Computed values

Formula & Space group & Functional & Result \\
\hline
Cl1 P1 Zn2 & Pmc2$_1$ & r2SCAN+rVV10 & orientation-averaged dn/dp 10.92 10⁻³ per GPa; stress-optical constant C$_{max}$ 26 per TPa; highest AO figure of merit for longitudinal acoustic waves 9.64 10⁻¹⁵ s³/kg; largest Brillouin scattering figure of merit n⁷p²/ρv 376.4 10⁻⁹ m² s/kg \\
In1 K1 Te2 & I4/mcm & r2SCAN+rVV10 & orientation-averaged dn/dp 64.83 10⁻³ per GPa; stress-optical constant C$_{max}$ 46.5 per TPa; highest AO figure of merit for longitudinal acoustic waves 114.93 10⁻¹⁵ s³/kg; largest Brillouin scattering figure of merit n⁷p²/ρv 2026.1 10⁻⁹ m² s/kg \\
In1 Na1 O2 & R$\bar{3}$m & r2SCAN meta-GGA & orientation-averaged dn/dp -1.80 10⁻³ per GPa; stress-optical constant C$_{max}$ 3.59 per TPa; highest AO figure of merit for longitudinal acoustic waves 1.70 10⁻¹⁵ s³/kg \\
Ca1 O6 V2 & C2/m & r2SCAN+rVV10 & orientation-averaged dn/dp 13.10 10⁻³ per GPa; stress-optical constant C$_{max}$ 19.61 per TPa; highest AO figure of merit for longitudinal acoustic waves 26.51 10⁻¹⁵ s³/kg; largest Brillouin scattering figure of merit n⁷p²/ρv 1701 10⁻⁹ m² s/kg \\
Cs1 N1 O3 & Pmmn & r2SCAN+rVV10 & orientation-averaged dn/dp 22.17 10⁻³ per GPa; stress-optical constant C$_{max}$ 11.6 per TPa; highest AO figure of merit for longitudinal acoustic waves 17.42 10⁻¹⁵ s³/kg; largest Brillouin scattering figure of merit n⁷p²/ρv 223.6 10⁻⁹ m² s/kg \\
Br2 Cl2 I1 K1 & I4cm & r2SCAN+rVV10 & orientation-averaged dn/dp 70.70 10⁻³ per GPa; stress-optical constant C$_{max}$ 92.95 per TPa; highest AO figure of merit for longitudinal acoustic waves 555.15 10⁻¹⁵ s³/kg; largest Brillouin scattering figure of merit n⁷p²/ρv 2157 10⁻⁹ m² s/kg \\
H5 Rb2 Rh1 & P4/mmm & r2SCAN meta-GGA & orientation-averaged dn/dp 18.21 10⁻³ per GPa; stress-optical constant C$_{max}$ 18.45 per TPa; highest AO figure of merit for longitudinal acoustic waves 13.2 10⁻¹⁵ s³/kg \\
H6 Li2 Pt1 & Fm$\bar{3}$m & r2SCAN+rVV10 & orientation-averaged dn/dp 20.80 10⁻³ per GPa; stress-optical constant C$_{max}$ 5.62 per TPa; highest AO figure of merit for longitudinal acoustic waves 12.2 10⁻¹⁵ s³/kg; largest Brillouin scattering figure of merit n⁷p²/ρv 230 10⁻⁹ m² s/kg \\
Bi1 K1 O2 & C2/c & r2SCAN+rVV10 & orientation-averaged dn/dp 26.29 10⁻³ per GPa; stress-optical constant C$_{max}$ 37.1 per TPa; highest AO figure of merit for longitudinal acoustic waves 56.71 10⁻¹⁵ s³/kg; largest Brillouin scattering figure of merit n⁷p²/ρv 665 10⁻⁹ m² s/kg \\
H1 Na1 Se1 & P2$_1$/m & r2SCAN meta-GGA & orientation-averaged dn/dp 25.73 10⁻³ per GPa; stress-optical constant C$_{max}$ 86.65 per TPa; highest AO figure of merit for longitudinal acoustic waves 30.3 10⁻¹⁵ s³/kg; largest Brillouin scattering figure of merit n⁷p²/ρv 544.4 10⁻⁹ m² s/kg \\
Cl2 Se3 Tl2 & C2 & r2SCAN+rVV10 & orientation-averaged dn/dp 144.21 10⁻³ per GPa; stress-optical constant C$_{max}$ 112.09 per TPa; highest AO figure of merit for longitudinal acoustic waves 1109.9 10⁻¹⁵ s³/kg; largest Brillouin scattering figure of merit n⁷p²/ρv 6178 10⁻⁹ m² s/kg \\
Cl1 F2 Li1 & C2 & r2SCAN meta-GGA & orientation-averaged dn/dp 43.58 10⁻³ per GPa; highest AO figure of merit for longitudinal acoustic waves 50.12 10⁻¹⁵ s³/kg; largest Brillouin scattering figure of merit n⁷p²/ρv 868.4 10⁻⁹ m² s/kg \\
Au1 Rb1 Te1 & Pmma & r2SCAN+rVV10 & orientation-averaged dn/dp 94.54 10⁻³ per GPa; stress-optical constant C$_{max}$ 235.23 per TPa; highest AO figure of merit for longitudinal acoustic waves 2051.87 10⁻¹⁵ s³/kg; largest Brillouin scattering figure of merit n⁷p²/ρv 9169 10⁻⁹ m² s/kg \\
double perovskite Ba$_2$YSbO$_6$ & Fm$\bar{3}$m & r2SCAN meta-GGA & orientation-averaged dn/dp 0.01 10⁻³ per GPa; stress-optical constant C$_{max}$ 2.5 per TPa; highest AO figure of merit for longitudinal acoustic waves 0.15 10⁻¹⁵ s³/kg; largest Brillouin scattering figure of merit n⁷p²/ρv 7.6 10⁻⁹ m² s/kg \\
Cs1 Ga1 H3 & C2/m & r2SCAN meta-GGA & orientation-averaged dn/dp 66.57 10⁻³ per GPa; largest Brillouin scattering figure of merit n⁷p²/ρv 410.1 10⁻⁹ m² s/kg \\
zavaritskite (BiOF) & P4/nmm & r2SCAN+rVV10 & orientation-averaged dn/dp 2.49 10⁻³ per GPa; stress-optical constant C$_{max}$ 8.22 per TPa; highest AO figure of merit for longitudinal acoustic waves 9.35 10⁻¹⁵ s³/kg; largest Brillouin scattering figure of merit n⁷p²/ρv 67.0 10⁻⁹ m² s/kg \\
KNaMg2As2 & P4mm & r2SCAN+rVV10 & orientation-averaged dn/dp -9.92 10⁻³ per GPa; stress-optical constant C$_{max}$ 20.28 per TPa; highest AO figure of merit for longitudinal acoustic waves 12.97 10⁻¹⁵ s³/kg \\
alpha-V2O5 & Pmmn & r2SCAN+rVV10 & orientation-averaged dn/dp 36.09 10⁻³ per GPa; stress-optical constant C$_{max}$ 24.97 per TPa; highest AO figure of merit for longitudinal acoustic waves 105 10⁻¹⁵ s³/kg; largest Brillouin scattering figure of merit n⁷p²/ρv 1597 10⁻⁹ m² s/kg \\
Cs1 Na1 O1 & P2$_1$/c & r2SCAN+rVV10 & orientation-averaged dn/dp 10.79 10⁻³ per GPa; stress-optical constant C$_{max}$ 29.8 per TPa; highest AO figure of merit for longitudinal acoustic waves 13.29 10⁻¹⁵ s³/kg; largest Brillouin scattering figure of merit n⁷p²/ρv 132.9 10⁻⁹ m² s/kg \\
Cl3 Cs1 & R$\bar{3}$m & r2SCAN meta-GGA & orientation-averaged dn/dp 58.74 10⁻³ per GPa; highest AO figure of merit for longitudinal acoustic waves 143.34 10⁻¹⁵ s³/kg; largest Brillouin scattering figure of merit n⁷p²/ρv 1276.5 10⁻⁹ m² s/kg \\
Cl6 Cs1 Ta1 & R$\bar{3}$ & r2SCAN+rVV10 & orientation-averaged dn/dp 59.65 10⁻³ per GPa; stress-optical constant C$_{max}$ 27.24 per TPa; highest AO figure of merit for longitudinal acoustic waves 78.6 10⁻¹⁵ s³/kg; largest Brillouin scattering figure of merit n⁷p²/ρv 591.2 10⁻⁹ m² s/kg \\
O2 Te1 & P3$_1$21 & r2SCAN+rVV10 & orientation-averaged dn/dp 21.79 10⁻³ per GPa; stress-optical constant C$_{max}$ 6.19 per TPa; highest AO figure of merit for longitudinal acoustic waves 24.7 10⁻¹⁵ s³/kg; largest Brillouin scattering figure of merit n⁷p²/ρv 431.9 10⁻⁹ m² s/kg \\